Computed values

C14H14IN3 [P-1, no. 2] by r2SCAN+rVV10 => distance to the convex hull 179 meV per atom, E_coh 4.94 eV/atom, density 1.83 g/cm3, ΔEf with SOC -0.045 eV/atom
LiMn2F6 [C2, no. 5] by r2SCAN+U => distance to the convex hull 73 meV per atom, density 3.54 g/cm3
Na2CeYTe4 [P2/m] by r2SCAN+rVV10 => distance to the convex hull 4 meV per atom, E_coh 4.19 eV/atom, density 5.04 g/cm3, ΔEf with SOC -1.561 eV/atom
Li10N3Cl [P-6m2, no. 187] by r²SCAN => distance to the convex hull 17 meV per atom, E_coh 2.91 eV/atom, density 1.38 g/cm3
RhNpO4 [I4_1md, no. 109] by r2SCAN+U => distance to the convex hull 117 meV per atom, density 8.74 g/cm3
ordered Sr0.5Ca0.5AgCl3 [R3, no. 146] by r2SCAN+rVV10 => distance to the convex hull 46 meV per atom, E_coh 3.78 eV/atom, density 3.51 g/cm3
Sr2Pb2Cu3CmO8 [P2/m] by r2SCAN+U => distance to the convex hull 11 meV per atom, density 8.18 g/cm3, M_tot 0.00 μB per formula unit, ΔEf with SOC -1.898 eV/atom
caesium selenocyanate [Pnma, no. 62] by r2SCAN+rVV10 => distance to the convex hull 125 meV per atom, E_coh 4.47 eV/atom, density 3.66 g/cm3
AuScS2 [R3m, no. 160] by r²SCAN => distance to the convex hull 162 meV per atom, E_coh 4.59 eV/atom, density 6.18 g/cm3, ΔEf with SOC -1.239 eV/atom
NaMnIBr2 [P2_1/m, no. 11] by r2SCAN+U+rVV10 => distance to the convex hull 46 meV per atom, density 3.99 g/cm3, ΔEf with SOC -1.298 eV/atom
K3Am(PO4)2 [P2_1/m, no. 11] by r²SCAN => distance to the convex hull 0.0 meV per atom, E_coh 5.15 eV/atom, density 4.57 g/cm3, ΔEf with SOC -2.711 eV/atom
RbHgPdCl5 [C2/c, no. 15] by r2SCAN+rVV10 => distance to the convex hull 85 meV per atom, E_coh 2.69 eV/atom, density 4.22 g/cm3, ΔEf with SOC -1.118 eV/atom
Sn2TeS6 [P-31m, no. 162] by r2SCAN+rVV10 => distance to the convex hull 38 meV per atom, E_coh 3.41 eV/atom, density 4.32 g/cm3, ΔEf with SOC -0.301 eV/atom
Na2NiAlO4 [P2/m, no. 10] by r2SCAN+U => distance to the convex hull 25 meV per atom, density 4.22 g/cm3
LaPrBr5 [P2_1/m, no. 11] by r2SCAN+rVV10 (remark: 4f levels left out) => distance to the convex hull 0.0 meV per atom, density 5.12 g/cm3, total moment (4f moments not included) 0.00 μB per formula unit
MgIn2(BO3)2 [P-1, no. 2] by r²SCAN => distance to the convex hull 104 meV per atom, E_coh 5.51 eV/atom, density 4.70 g/cm3
C8H7KO2S [P2_1/c, no. 14] by r2SCAN+rVV10 => distance to the convex hull 198 meV per atom, E_coh 4.93 eV/atom, density 1.63 g/cm3
CsAmCl6 [R-3m, no. 166] by r2SCAN+rVV10 => distance to the convex hull 88 meV per atom, E_coh 3.21 eV/atom, density 3.91 g/cm3, ΔEf with SOC -1.857 eV/atom
Sr2InIrO6 [C2/m, no. 12] by r²SCAN => distance to the convex hull 11 meV per atom, E_coh 5.09 eV/atom, density 7.31 g/cm3, ΔEf with SOC -2.085 eV/atom
barite-type barium chromate(VI) by r²SCAN => distance to the convex hull 0.0 meV per atom, E_coh 5.40 eV/atom, density 4.55 g/cm3; vs lab value: density 4.49 g/cm³ (orthorhombic)
Sr2PtIrO6 [C2/m, no. 12] by r²SCAN => distance to the convex hull 35 meV per atom, E_coh 5.11 eV/atom, density 8.05 g/cm3, ΔEf with SOC -1.777 eV/atom
TmNpO4 [R-3m, no. 166] by r²SCAN (remark: 4f levels left out) => distance to the convex hull 0.0 meV per atom, density 10.53 g/cm3, total moment (4f moments not included) 2 μB per formula unit
Cs2SiH5F [I4mm, no. 107] by r²SCAN => distance to the convex hull 0.0 meV per atom, E_coh 2.87 eV/atom, density 3.30 g/cm3
Sm2Co7B3 [P6/mmm, no. 191] by r²SCAN => distance to the convex hull 56 meV per atom, density 8.78 g/cm3, total moment (4f moments not included) 5.54 μB per formula unit
Cs3As2F9 [P-3m1, no. 164] by r²SCAN => distance to the convex hull 38 meV per atom, E_coh 3.73 eV/atom, density 4.01 g/cm3
RbSn2VBr8 [P-1, no. 2] by r2SCAN+U+rVV10 => distance to the convex hull 40 meV per atom, density 4.33 g/cm3, ΔEf with SOC -1.092 eV/atom
MnHfCl6 [R-3, no. 148] by r2SCAN+U+rVV10 => distance to the convex hull 28 meV per atom, density 3.91 g/cm3, ΔEf with SOC -1.899 eV/atom
RbBiMnCl6 [P-31c, no. 163] by r2SCAN+U+rVV10 => distance to the convex hull 23 meV per atom, density 3.30 g/cm3, ΔEf with SOC -1.519 eV/atom
RbCdClF2 [P4mm, no. 99] by r²SCAN => distance to the convex hull 53 meV per atom, E_coh 3.33 eV/atom, density 3.98 g/cm3
Na3Ce2NpN6 [C2/m, no. 12] by r²SCAN => distance to the convex hull 17 meV per atom, E_coh 4.75 eV/atom, density 6.14 g/cm3, ΔEf with SOC -1.091 eV/atom
C7H14O2Cl2 [P1] by r2SCAN+rVV10 => distance to the convex hull 132 meV per atom, E_coh 4.16 eV/atom, density 1.43 g/cm3
K2MnBr6 [P21/c] by r2SCAN+U+rVV10 => distance to the convex hull 45 meV per atom, density 3.87 g/cm3